Simulation summary

PBE0 gives monoclinic KEuGeS₄ (P2₁, No. 4) a formation enthalpy of -1.21 eV atom⁻¹. r2SCAN+rVV10 gives monoclinic PbIn₂Br₂Cl₂ (C2/m, No. 12) an average Bader volume per Pb atom of 24.2 Å³, an average Bader volume per In atom of 29.8 Å³, an average Bader volume per Br atom of 40.8 Å³ and an average Bader volume per Cl atom of 31.6 Å³. r2SCAN gives the (101) surface of SrMg4Pd (Pmma) (ending in half a plane of Mg over Sr) a scalar surface stress ½ Tr f (positive if tensile) of 0.5 N/m. PBEsol predicts that tetragonal Sc₃OsRuAu (I4/mmm, No. 139) has a longitudinal sound velocity vl (polycrystalline) of 4.846 km/s, a polycrystalline transverse sound velocity of 2.571 km/s and an elastic Debye temperature θD of 333.9 K.